LaPbKCl6 [P-6] / r2SCAN+rVV10 / cell volume V 228.3 Å³ / number of formula units Z 1 / volume per atom 25.37 Å³
Y4Ge2N [I4/mmm] / DFT (r2SCAN) / cell volume V 319.5 Å³ / number of atoms in the cell 14
NdB6 [Pm-3m] / DFT (r2SCAN) / cell volume V (Z = 1) 70.42 Å³ / volume per atom 10.06 Å³
karrooite (Ti2MgO5) / SG4 / cell volume V 361.8 Å³ / number of atoms in the cell 32
AgAu5Si [P4/mmm] / DFT-PBEsol / cell volume V (7 atoms) 119.7 Å³
Bi5Pd5Sc3Lu2 [I-4m2] / r2SCAN+rVV10 / cell volume V 685.2 Å³ / number of formula units Z 2
PtZrSi [F-43m] / PET-MAD-S 1.6+D3(BJ) (machine-learned potential) / cell volume V (Z = 4) 225.0 Å³ / volume per atom 18.75 Å³
MoSb [Pm-3m] / DFT (r2SCAN) / cell volume V 36.05 Å³ / number of atoms in the cell 2
Nb2Ba2O7 [C2/m] / r2SCAN+rVV10 / cell volume V 440.2 Å³ / number of atoms in the cell 22
Al2Mg2S3Te2 [P-3m1] / r2SCAN+D3(BJ) / cell volume V 213.9 Å³ / number of atoms in the cell 9
Si-III / LAK / cell volume V (16 atoms) 298.7 Å³
Ag5Cd3 [Pm] / DFT-PBEsol / cell volume V (8 atoms) 142.3 Å³ / volume per atom 17.79 Å³
Sn2Si3CGe4 [R3m] / vdW-DF / cell volume V (hexagonal axes, Z = 3) 727.0 Å³
YTi6Rh3 [Pmma] / DFT (r2SCAN) / cell volume V 685.2 Å³ / number of atoms in the cell 40
Mn4B6O13 [I-43m] / r2SCAN+U / cell volume V (46 atoms) 441.6 Å³
GdSb [Fm-3m] / MACE-MPA-0 (machine-learned potential) / cell volume V (8 atoms) 246.7 Å³
PdPtLa2AsP [Cm] / DFT-PBEsol / cell volume V 507.2 Å³ / number of formula units Z 4
CsPO2S [P-1] / r2SCAN+rVV10 / cell volume V (20 atoms) 452.4 Å³ / volume per atom 22.62 Å³
Sr2CaBN3 [P4/mmm] / hybrid DFT (HSE06) / cell volume V (7 atoms) 115.9 Å³
ZnNiSi [P42/mmc] / SCAN / cell volume V (Z = 2) 81.73 Å³
claudetite (As2O3) / BLYP (remark: it relaxed far from the starting structure) / cell volume V 564.8 Å³ / number of atoms in the cell 20
NbTiMo4 [Cmm2] / DFT (r2SCAN) / cell volume V (Z = 2) 192.4 Å³ / volume per atom 16.04 Å³
full-Heusler AlRu2Ti / DFT (LDA) / cell volume V 214.1 Å³ / number of formula units Z 4
Zn2In3Ga4 [C2/m] / DFT (r2SCAN) / cell volume V 370.8 Å³ / number of atoms in the cell 18 / volume per atom 20.60 Å³